First-principles data

formula  space group  system  functional  remark  result
trigonal Hf3SnS5Se3  P3m1  -  PET-OMAD-S+D3(BJ) (machine-learned potential)  -  lowest optical phonon frequency at Γ (imaginary shown as negative) 20.62 cm-1
monoclinic SrCu3Sn2  C2/m  -  DFT (r2SCAN)  -  Fermi-level DOS including spin-orbit effects 0.36 per eV per atom
La2Ni2O5  C2/c  -  r²SCAN+U  -  magnetic moment per atom 0.00 μ_B/atom
NiPdGe  P4/nmm  -  DFT (r2SCAN)  -  intraband plasma frequency Ω_p 3.4 eV; Fermi velocity v_F (rms) 0.62 ×10⁶ m/s; ħω_ln 13 meV; α²F(ω)/ω-weighted RMS phonon energy 17 meV; product λ⟨ω²⟩ of electron-phonon coupling strength and mean-square phonon energy 35 meV²; median phonon energy weighted by α²F(ω)/ω 12 meV
orthorhombic V3Zn  Cmmm  -  HSE12s  -  lowest optical phonon frequency at Γ (imaginary shown as negative) 95.24 cm-1
triclinic YPSe3S  P-1  -  r²SCAN+rVV10  -  d_NN(P–S) 2.07 Å; d_NN(P–Se) 2.16 Å; d_NN(Y–S) 2.81 Å
B82-Zr2Al  P63/mmc  -  DFT (r2SCAN)  -  ΔH_f -0.39 eV per atom
orthorhombic Sc3Ir2Ga9  Immm  -  DFT (r2SCAN)  -  small-sphere absorption in water over the 400–700 nm range 11 μm²/μm³; small-sphere absorption in water over the 700–1350 nm range 3.6 μm²/μm³
monoclinic InGaZnO4  P2/m  nearest-neighbor Sn_In–V_Zn pair, an ordered alloy  hybrid DFT (HSE06)  Sn_In–v_Zn can rearrange into a lower defect  net spin magnetic moment m_s at defect charge -1 0 μ_B
trigonal SiC  P3m1  O_C (site 1 of 5), 1 in 35  r²SCAN+rVV10  -  ΔE_sub 0.13 eV
orthorhombic BaAu2GaGe  Cmme  In_Ga, 1 in 6  SG4  -  DOS within ~0.4 eV of E_F 0.504 states/eV per atom
orthorhombic Sc6Mg2Co  Amm2  -  DFT (r2SCAN)  -  Sc-3d N(E_F) per eV per Sc atom 0.94; Co-3d N(E_F) per eV per Co atom 0.28